First-principles data

Ti3NbN4 [#156] by DFT-r2SCAN → r2SCAN Fermi-surface spread of the superconducting gap Δ_k, including any spin-orbit correction 37 %, clean-limit λ_L (r2SCAN, SOC-corrected where applicable) 57 nm, r2SCAN superconducting coherence length in the clean limit, including any spin-orbit correction 39 nm, λ⟨ω²⟩ (r2SCAN, with any SOC correction) 1209 meV², Allen-Dynes logarithmic average frequency ω_ln (r2SCAN, any SOC correction included) 34.2 meV